Simulation summary

Zr<sub>2</sub>RhGe (space group No. 26)
functional: DFT (r2SCAN)
Zr 4d orbital occupancy per atom: 2.9
centroid of the occupied Zr 4d PDOS (E<sub>F</sub> = 0): -2.44 eV
Rh 4d orbital occupancy per atom: 8.3
centroid of the occupied Rh 4d PDOS (E<sub>F</sub> = 0): -3.20 eV
Ge 4s orbital occupancy per atom: 1.3
centroid of the occupied Ge 4s PDOS (E<sub>F</sub> = 0): -9.35 eV